crystal; space group; system; theory; remark; result
ZnPdLa3; C2/m; -; r²SCAN; -; N(E_F) 0.88 per eV per atom
Ni6Hf2Ge; P-3m1; -; r²SCAN; -; "Ge 4p PDOS per atom integrated over occupied states 3.2; occupied Ge 4p band center relative to the Fermi level -4.68 eV"
GaMgF5(010) surface; C2221; terminated by half a layer of F over Ga; r²SCAN; -; computed E_g,surf 5.31 eV
GaRh2Li3; P-3m1; -; r²SCAN; -; mean atomic volume 13.3 Å3/atom
Fm-3m TiN(100)/P-43n Ag3PO4(100) stack; -; -; r2SCAN+rVV10 with HSE06 band edges; this method failed a lab check: a barrier's change between two metals on one substrate; "n-type SBH 0.348 eV; p-type SBH 1.42 eV"
MgCsH3; R-3m; Sr atom occupying a Cs lattice site (Sr_Cs), equilibrated with the material's decomposition phases, lattice site 6c (0, 0, 0.21); r2SCAN with HSE06 band edges; further charges may be stable; "defect formation energy of the +1 charge state for E_F at the valence band edge -2.00 eV; defect formation energy of the -1 charge state for E_F at the valence band edge 5.99 eV"
TaLaN3; C2/m; -; r²SCAN; -; "principal component of the electric field gradient at the lanthanum site 19.9 ×10²¹ V/m²; asymmetry parameter η of the La EFG tensor 0.64; magnitude of C_Q(La) 99.1 MHz; highest pure quadrupole resonance frequency of lanthanum 20.3 MHz; principal component of the electric field gradient at the tantalum site -6.56 ×10²¹ V/m²; asymmetry parameter η of the Ta EFG tensor 0.98"
Nb3Ir; Pm-3n; -0.5% biaxial strain in the (001) plane; r²SCAN; -; frequency of the lowest Γ-point optical mode (negative values denote imaginary frequencies) 112.7 cm^-1